Simulation summary

MnAu14Zn (Amm2, No. 38) was studied in r2SCAN, where its mean Bader atomic volume of manganese equals 11.3 Å3, its mean Bader atomic volume of gold equals 18.0 Å3 and its mean Bader atomic volume of zinc equals 12.0 Å3.
Within r2SCAN, Ir2InGa2 (P4/mbm, No. 127) is found to have a second-order elastic constant C11 of 258 GPa, a second-order elastic constant C12 of 168 GPa, a second-order elastic constant C13 of 117 GPa, a second-order elastic constant C33 of 300 GPa, a second-order elastic constant C44 of 46.0 GPa and a second-order elastic constant C66 of 47.2 GPa.
Within r2SCAN+rVV10, SbSe2 (C2/m) is found to have a formation energy of -0.2 eV per atom.
CdIn2CrCl6 (I4/m) was studied in r2SCAN+U+rVV10, where its net magnetic moment μ equals 0.4 Bohr magnetons per atom.